Task: estimate the vdW-DF-C09 result for tetragonal BaPtZnAl2 in I4mm, #107.
Answer: unit cell volume (Z = 2) 213.7 Å³

Task: estimate the OFR2 result for Ga2AlN2Sb in P3m1.
Answer: unit cell volume (Z = 1) 96.12 Å³

Q: What does PET-MAD-S 1.6 (machine-learned potential) give for tetragonal ThNCl (thorium nitride chloride) in P4/nmm, #129?
A: The unit cell volume (Z = 2) is 117.2 Å³ and the volume per atom is 19.53 Å³.

Task: estimate the MACE-MPA-0 (machine-learned potential) result for rhombohedral LaAgSSe in R-3m, #166.
Answer: unit cell volume (hexagonal axes) 615.2 Å³ and number of atoms in the cell 24

Q: What does HSE06 give for Cs3Cu2I in P4/mmm?
A: The unit cell volume is 279.1 Å³ and the number of formula units Z is 1.

Task: estimate the PBEsol result for NbSn2 in Fddd.
Answer: unit cell volume 1051 Å³, number of atoms in the cell 48 and volume per atom 21.90 Å³

Q: What does PBEsol give for orthorhombic Cu2CdSiSe2Te2 in Fmm2, #42?
A: The unit cell volume (Z = 4) is 787.8 Å³.

Q: What does PBEsol give for In2Ga2P2SbAs in Pm?
A: The unit cell volume (8 atoms) is 202.7 Å³.

Q: What does PET-OMat-S (machine-learned potential) give for triclinic Be2SnGePAs3 in P1, #1?
A: The unit cell volume is 166.9 Å³ and the number of formula units Z is 1.

Q: What does LDA give for cubic Cd2Pb in Fm-3m, #225?
A: The unit cell volume (Z = 4) is 327.3 Å³.

Task: estimate the r²SCAN result for tetragonal YSb (yttrium antimonide) in P4/mmm, #123.
Answer: unit cell volume 55.02 Å³ and number of atoms in the cell 2

Q: What does PBE give for monoclinic Ru2PtNiSi4 in Pm, #6?
A: The unit cell volume (8 atoms) is 109.4 Å³ and the volume per atom is 13.67 Å³.

Q: What does MACE-MPA-0 (machine-learned potential) give for Rb3KHg2O4 in Amm2?
A: The unit cell volume is 500.2 Å³ and the number of atoms in the cell is 20.

Task: estimate the r²SCAN+rVV10 result for monoclinic H2OF3 in P2, #3.
Answer: unit cell volume 122.6 Å³, number of atoms in the cell 12 and volume per atom 10.22 Å³

Q: What does r²SCAN+U give for La4Cr2O4I9 in C2/m?
A: The unit cell volume is 1273 Å³, the number of atoms in the cell is 38 and the volume per atom is 33.49 Å³.

Q: What does MACE-MPA-0 (machine-learned potential) give for LaMnTiSi2 in I-4m2?
A: The unit cell volume (Z = 2) is 185.5 Å³ and the volume per atom is 18.55 Å³.